Computed values

Ru6Cu3Sb8 (space group P-3m1) by r2SCAN -> energy above hull (E_hull) 31 meV atom⁻¹, E_coh 4.28 eV per atom, density of states at the Fermi energy 0.47 per eV per atom, unenhanced Sommerfeld coefficient γ 18.9 mJ/(mol K²), ρ_calc 9.26 g/cm^3, formation enthalpy with spin-orbit coupling -0.166 eV per atom
Bi2WHf6 (space group P-62m) by r2SCAN -> energy above hull (E_hull) 64 meV atom⁻¹, E_coh 5.74 eV per atom, density of states at the Fermi energy 0.57 per eV per atom, unenhanced Sommerfeld coefficient γ 12.15 mJ/(mol K²), ρ_calc 13.8 g/cm^3, formation enthalpy with spin-orbit coupling -0.082 eV per atom
SnLa4As2 (space group I-42d) by r2SCAN+rVV10 -> energy above hull (E_hull) 50 meV atom⁻¹, E_coh 5.11 eV per atom, density of states at the Fermi energy 0.90 per eV per atom, unenhanced Sommerfeld coefficient γ 14.84 mJ/(mol K²), ρ_calc 6.58 g/cm^3, formation enthalpy with spin-orbit coupling -1.326 eV per atom
Ga2ZnPdCa (space group I-4m2) by r2SCAN -> energy above hull (E_hull) 42 meV atom⁻¹, E_coh 3.23 eV per atom, density of states at the Fermi energy 0.44 per eV per atom, unenhanced Sommerfeld coefficient γ 5.20 mJ/(mol K²), ρ_calc 6.19 g/cm^3
YZr5N6 (space group C2/m) by r2SCAN -> energy above hull (E_hull) 22 meV atom⁻¹, E_coh 7.05 eV per atom, density of states at the Fermi energy 0.31 per eV per atom, unenhanced Sommerfeld coefficient γ 8.6 mJ/(mol K²), ρ_calc 7.02 g/cm^3
Fr6At2Br3 (space group C2/m) by r2SCAN+rVV10 -> energy above hull (E_hull) 76 meV atom⁻¹, density of states at the Fermi energy 0.19 per eV per atom, unenhanced Sommerfeld coefficient γ 4.8 mJ/(mol K²), ρ_calc 4.99 g/cm^3, formation enthalpy with spin-orbit coupling -1.542 eV per atom
V5Co8 (space group R-3m) by r2SCAN -> energy above hull (E_hull) 120 meV atom⁻¹, E_coh 4.71 eV per atom, density of states at the Fermi energy 0.75 per eV per atom, unenhanced Sommerfeld coefficient γ 23.1 mJ/(mol K²), ρ_calc 7.79 g/cm^3
Ag14PdMg (space group Amm2) by r2SCAN -> energy above hull (E_hull) 31 meV atom⁻¹, E_coh 2.93 eV per atom, density of states at the Fermi energy 0.21 per eV per atom, unenhanced Sommerfeld coefficient γ 7.8 mJ/(mol K²), ρ_calc 9.94 g/cm^3
Au2La3Si3 (space group Cmcm) by r2SCAN -> energy above hull (E_hull) 48 meV atom⁻¹, E_coh 4.94 eV per atom, density of states at the Fermi energy 0.80 per eV per atom, unenhanced Sommerfeld coefficient γ 15.04 mJ/(mol K²), ρ_calc 7.68 g/cm^3, formation enthalpy with spin-orbit coupling -0.881 eV per atom
AlGa3Ni4 (space group R3) by r2SCAN -> energy above hull (E_hull) 13 meV atom⁻¹, E_coh 4.30 eV per atom, density of states at the Fermi energy 0.32 per eV per atom, unenhanced Sommerfeld coefficient γ 6.08 mJ/(mol K²), ρ_calc 8.04 g/cm^3
IrLaCa2Ba (space group P4/mmm) by r2SCAN -> energy above hull (E_hull) 34 meV atom⁻¹, E_coh 3.77 eV per atom, density of states at the Fermi energy 0.81 per eV per atom, unenhanced Sommerfeld coefficient γ 9.50 mJ/(mol K²), ρ_calc 4.84 g/cm^3, formation enthalpy with spin-orbit coupling -0.299 eV per atom
CoMg23Y6 (space group Fm-3m) by r2SCAN -> energy above hull (E_hull) 0.0 meV atom⁻¹, E_coh 2.38 eV per atom, density of states at the Fermi energy 0.61 per eV per atom, unenhanced Sommerfeld coefficient γ 42.9 mJ/(mol K²), ρ_calc 2.62 g/cm^3
ScY15La4 (space group P4/mmm) by r2SCAN -> energy above hull (E_hull) 36 meV atom⁻¹, E_coh 4.04 eV per atom, density of states at the Fermi energy 0.74 per eV per atom, unenhanced Sommerfeld coefficient γ 35.0 mJ/(mol K²), ρ_calc 4.71 g/cm^3
Ir3Lu5 (space group P63/mcm) by r2SCAN -> energy above hull (E_hull) 39 meV atom⁻¹, E_coh 6.27 eV per atom, density of states at the Fermi energy 0.45 per eV per atom, unenhanced Sommerfeld coefficient γ 8.48 mJ/(mol K²), ρ_calc 13.97 g/cm^3, formation enthalpy with spin-orbit coupling -0.876 eV per atom
Al5Rh2NbTi2 (space group P4/mbm) by r2SCAN -> energy above hull (E_hull) 76 meV atom⁻¹, E_coh 5.15 eV per atom, density of states at the Fermi energy 0.27 per eV per atom, unenhanced Sommerfeld coefficient γ 6.3 mJ/(mol K²), ρ_calc 5.62 g/cm^3
Ga5Co2Zr (space group I4/mmm) by r2SCAN -> energy above hull (E_hull) 20 meV atom⁻¹, E_coh 4.02 eV per atom, density of states at the Fermi energy 0.38 per eV per atom, unenhanced Sommerfeld coefficient γ 7.20 mJ/(mol K²), ρ_calc 8.04 g/cm^3